DFT results

Crystal, Space group, System, Functional, Remark, Result
ordered HfS1.5Se0.5, "Pm, #6", "-2.25% biaxial strain in the (100) plane, other dimensions held", PET-MAD-S 1.6+D3(BJ) (machine-learned potential), -, lowest zone-center optical phonon frequency (negative if imaginary) 62.15 1/cm
CuTiB, "Cmcm, #63", -2.25% biaxial strain in the (001) plane, MACE-MPA-0 (machine-learned potential), -, lowest zone-center optical phonon frequency (negative if imaginary) 146.9 1/cm
Na2LaRuO6, Fm-3m, -, MACE-MPA-0 (machine-learned potential), -, lowest zone-center optical phonon frequency (negative if imaginary) -137.7 1/cm
TaLaBa2O6, "R-3, #148", +1.6% uniaxial strain along [1-100], DFT (PBEsol), "doubtful: the cells may differ in a second way, such as a distortion that only some of them made, so their differences needn't come from the stated change", lowest zone-center optical phonon frequency (negative if imaginary) 72.19 1/cm
Pt2Si, I4/mmm, -, rev-vdW-DF2, -, lowest zone-center optical phonon frequency (negative if imaginary) 132.8 1/cm
hexagonal diamond Si, -, -2% biaxial strain in the (11-20) plane, PET-OMAD-S (machine-learned potential), -, lowest zone-center optical phonon frequency (negative if imaginary) 66.87 1/cm
GeSe2, I4/mcm, on the lattice of PbSe2, r2SCAN meta-GGA, "doubtful: differences from other cells or methods may come from unequal k-meshes, smearings or other settings", lowest zone-center optical phonon frequency (negative if imaginary) -136.8 1/cm
ZnMg2O3, "C2/c, #15", -, r2SCAN meta-GGA, -, lowest zone-center optical phonon frequency (negative if imaginary) 160.3 1/cm; average lattice thermal conductivity at room temperature 13.55 W/(m·K); directionally averaged lattice thermal conductivity at room temperature without isotope scattering 13.80 W/(m·K)
Pt2Rh5, "I4/mmm, #139", -, DFT (PBEsol), -, lowest zone-center optical phonon frequency (negative if imaginary) 68.36 1/cm
CdHg5Se3Te3, P3m1, -, DFT (PBEsol), -, lowest zone-center optical phonon frequency (negative if imaginary) 14.79 1/cm
BiBa2SbO6, "R-3, #148", -, r2SCAN meta-GGA, -, lowest zone-center optical phonon frequency (negative if imaginary) 24.36 1/cm; average ε_∞ 4.901; polarization-averaged long-wavelength refractive index 2.214; optical birefringence (extraordinary minus ordinary) -0.032
Sn3PdY2, "Cm, #8", -, MACE-MPA-0 (machine-learned potential), -, lowest zone-center optical phonon frequency (negative if imaginary) 47.36 1/cm